Task: estimate the r2SCAN result for LaCo<sub>3</sub> in R-3m.
Answer: density 8.25 g/cm³, energy above competing phases 99 meV/atom, cohesive energy 4.46 eV/atom and states at Fermi level 0.90 per eV per atom

Task: estimate the r2SCAN result for LuBeSn in P6<sub>3</sub>/mmc.
Answer: density 8.44 g/cm³, energy above competing phases 88 meV/atom, cohesive energy 4.20 eV/atom and states at Fermi level 0.37 per eV per atom

Q: What does r2SCAN give for CsCl-type RhAl?
A: The density is 8.17 g/cm³, the energy above competing phases is -177 meV/atom, the cohesive energy is 5.68 eV/atom and the states at Fermi level is 0.22 per eV per atom.
In experiments on it, the density is 8.1 g/cm³ (X-ray).

Q: What does r2SCAN give for ZrVO<sub>3</sub>(PO<sub>4</sub>) in C2/m?
A: The density is 2.62 g/cm³, the energy above competing phases is 3 meV/atom and the cohesive energy is 6.24 eV/atom.

Q: What does r2SCAN+U give for Mn<sub>2</sub>PdF<sub>6</sub> in P4<sub>2</sub>/mnm?
A: The density is 4.54 g/cm³ and the energy above competing phases is 21 meV/atom.

Q: What does r2SCAN+rVV10 give for BeHCl in P2<sub>1</sub>/c?
A: The density is 1.73 g/cm³, the energy above competing phases is 18 meV/atom and the cohesive energy is 3.39 eV/atom.

Task: estimate the r2SCAN+U result for Mn<sub>2</sub>FeO<sub>6</sub> in Pc.
Answer: density 5.16 g/cm³

Q: What does r2SCAN+rVV10 give for B<sub>3</sub>O<sub>4</sub>F in Pc?
A: The density is 2.07 g/cm³, the energy above competing phases is 41 meV/atom and the cohesive energy is 6.51 eV/atom.

Q: What does r2SCAN+rVV10 give for LaTh2PS4 in Pnma?
A: The density is 6.68 g/cm³ and the cohesive energy is 6.27 eV/atom.

Q: What does r2SCAN give for ThAl2 in Fd-3m?
A: The density is 7.32 g/cm³, the energy above competing phases is 60 meV/atom, the cohesive energy is 4.82 eV/atom and the states at Fermi level is 0.87 per eV per atom.
Experimentally, ThAl2 (P6/mmm) has a density of 6.822 g/cm³ (X-ray density).

Q: What does r2SCAN+rVV10 give for TlInAs<sub>2</sub> in P-4m2?
A: The density is 6.68 g/cm³, the energy above competing phases is 51 meV/atom, the cohesive energy is 2.91 eV/atom and the states at Fermi level is 0.00 per eV per atom.

Task: estimate the r2SCAN result for CaPd<sub>2</sub>As<sub>2</sub> in I4/mmm.
Answer: density 7.07 g/cm³, cohesive energy 4.00 eV/atom and states at Fermi level 0.35 per eV per atom

Task: estimate the r2SCAN result for LiTaIr2 in Fm-3m.
Answer: density 16.62 g/cm³, energy above competing phases -134 meV/atom, cohesive energy 6.62 eV/atom and states at Fermi level 0.05 per eV per atom

Q: What does r2SCAN give for Li<sub>3</sub>NbO<sub>4</sub> in Fmm2?
A: The density is 4.10 g/cm³ and the cohesive energy is 5.38 eV/atom.

Task: estimate the PBEsol result for InAl<sub>3</sub>Sb<sub>4</sub> in P-43m.
Answer: density 4.639 g/cm³, mean distance to the nearest neighbour 2.694 Å, lattice constant a 6.252 Å and mean distance from the Sb site to its 4 nearest neighbours 2.708 Å

Q: What does r2SCAN+U give for Sr<sub>3</sub>Ca<sub>2</sub>Fe<sub>3</sub>O<sub>12</sub> in R3?
A: The density is 4.81 g/cm³, the energy above competing phases is 80 meV/atom and the states at Fermi level is 0.25 per eV per atom.